Computed values

At the r2SCAN+rVV10 level, PtV<sub>2</sub>Te<sub>6</sub> (space group C2/m, no. 12) shows a states at Fermi level with spin-orbit coupling of 0.26 per eV per atom.
According to r2SCAN meta-GGA, Ta2MnFeIr2Zn2 (space group P-4m2) has a site moments (Mn) of 3.62 μB and a site moments (Fe) of -2.40 μB.